Q: What does HSE06+D3 give for Bi2CaSe4 (R-3m, No. 166)?
A: The total spin moment is 0.00 μB per formula unit.

Task: estimate the PBE0 result for CoF2 (P42/mnm, No. 136) (remark: in its own antiferromagnetic order).
Answer: total magnetic moment per formula unit 0.00 μB

Q: What does PBEsol give for NiFe2OsB4 (Pm, No. 6) (remark: another spin order may be lower)?
A: The net magnetic moment per formula unit is 2.24 μB.

Task: estimate the HSE06 result for TlLuWO6 (Pc).
Answer: magnetic moment 0.00 μB/formula unit

Task: estimate the r2SCAN result for Zr4SiC2 (P63/mmc, No. 194).
Answer: net magnetic moment 0.00 μB/formula unit

Q: What does r2SCAN give for Nb4C3 (Pm-3m, No. 221)?
A: The magnetic moment is 0.00 μB per formula unit.

Task: estimate the PBEsol result for CuBi2PtO6 (R3) (remark: another spin order may be lower).
Answer: net moment per formula unit 0.98 μB

Task: estimate the r2SCANh result for Be4ZnO5 (I-4, No. 82).
Answer: net moment 0.00 μB per formula unit

Task: estimate the r2SCAN result for Nb4Ta3TiBaO14 (Pmc21, No. 26).
Answer: total magnetic moment per formula unit 0.00 μB

Task: estimate the r2SCAN result for Ce3LiNa2S6 (C2/m, No. 12).
Answer: total spin moment per formula unit 3.0 μB

Q: What does PBE give for Hg2CuMn (P4/mmm, No. 123) (remark: another spin order may be lower)?
A: The total magnetic moment per formula unit is 3.88 μB.

Q: What does WC give for Pd2FeMn (I-4m2, No. 119) (remark: another spin order may be lower)?
A: The net moment is 0.58 μB per formula unit.

Task: estimate the r2SCAN result for YCoHfN3 (R3m).
Answer: magnetic moment 0.00 μB per formula unit

Q: What does r2SCAN give for BiLa2O2 (P21/c, No. 14)?
A: The total magnetic moment per formula unit is 0.00 μB.

Task: estimate the r2SCAN result for KCs2 (P42/mnm, No. 136).
Answer: total spin moment 0.00 μB per formula unit

Task: estimate the r2SCAN+rVV10 result for IrCu3H6 (Im-3m).
Answer: magnetic moment per formula unit 0.00 μB

Q: What does r2SCAN+rVV10 give for In7Pd2Pr (I4/mmm, No. 139) (remark: 4f moments left out)?
A: The magnetic moment per formula unit is 0.00 μB.

Q: What does r2SCAN give for FeNaGe (Pmmn, No. 59)?
A: The net moment per formula unit is 0.00 μB.

Task: estimate the r2SCAN+U result for CrZnF5 (P21/c, No. 14).
Answer: total magnetic moment 3.00 μB/formula unit

Task: estimate the revPBE+D3 result for CuBa2TeO6 (C2/m, No. 12) (remark: in its own antiferromagnetic order).
Answer: magnetic moment 0.00 μB per formula unit

Q: What does PBEsol give for Mn3B2 (P4/mbm, No. 127)?
A: The total magnetic moment per formula unit is 3.8 μB.

Q: What does r2SCAN give for AcIr3Al2 (P6/mmm)?
A: The total spin moment is 0.00 μB/formula unit.

Task: estimate the r2SCAN+rVV10 result for Bi2Tl2Ba (P63/mmc, No. 194).
Answer: magnetic moment 0.00 μB per formula unit

Q: What does HSEsol give for Cd2HgSe2S (Cmc21, No. 36)?
A: The magnetic moment is 0.00 μB per formula unit.